compound & symmetry & method & result \\
\hline
orthorhombic Y2Mn3Al9 & Cmcm, no. 63 & r2SCAN & states at the Fermi level per eV per atom of its element (Y 4d) 0.29; states at the Fermi level per eV per atom of its element (Mn 3d) 0.75; states at the Fermi level per eV per atom of its element (Al 3p) 0.13 \\
Sr2RhZn3Sn4 & P-4m2 & r2SCAN & states at the Fermi level per eV per atom of its element (Sr 4d) 0.41; states at the Fermi level per eV per atom of its element (Rh 4d) 0.97; states at the Fermi level per eV per atom of its element (Zn 3d) 0.012; states at the Fermi level per eV per atom of its element (Sn 5s) 0.068; states at the Fermi level per eV per atom of its element (Sn 5p) 0.45 \\
Zr4PdZn & I422 & r2SCAN & states at the Fermi level per eV per atom of its element (Zr 4d) 1.13; states at the Fermi level per eV per atom of its element (Pd 4d) 0.15; states at the Fermi level per eV per atom of its element (Zn 3d) 0.024 \\
tetragonal V5Mn4P4 & I4/m, no. 87 & r2SCAN & states at the Fermi level per eV per atom of its element (V 3d) 1.03; states at the Fermi level per eV per atom of its element (Mn 3d) 0.74; states at the Fermi level per eV per atom of its element (P 3p) 0.065 \\